Computed values

crystal	symmetry	theory	result
AgGaSnSe4	I-4	r²SCAN	ordinary refractive index 2.762; n_c 2.781
LaY3V4O16	C222	r²SCAN	n_a 2.115; refractive index for light polarized along the b axis 1.922; n_c 1.924
Au1 In1 Se2	#121	r²SCAN	ordinary refractive index 2.683; n_c 2.526